Simulation summary

Sr2NbIrO6 (space group Fm-3m) was studied in SevenNet-l3i5 (machine-learned potential), where its formation enthalpy equals -2.3 eV atom⁻¹.